{"formula": "Cu3ScS3", "sg": "R-3", "xc": "r2SCAN+SOC", "remark": "The undoped crystal's own electrons and holes change the coefficient by 10 μV/K or more up to 10¹⁸ per cm³ at 900 K, and the second set's often at heavier doping and lower temperature too. Those values hang on the gap, and on giving electrons and holes the same relaxation time. r2SCAN usually makes a gap too narrow. HSE06 gives these bands a gap of 1.95 eV", "undoped thermopower at 600 K with ∇T along a [uV/K]": 416, "undoped thermopower at 900 K with ∇T along a [uV/K]": 344, "thermoelectric power of the undoped crystal parallel to the c axis at 600 K [uV/K]": 28, "thermoelectric power of the undoped crystal parallel to the c axis at 900 K [uV/K]": 143}